DFT results

Nb11 O52 Tc7 (space group P3, No. 143), (0001) face by r²SCAN -> surface energy per unit area 0.0 J/m^2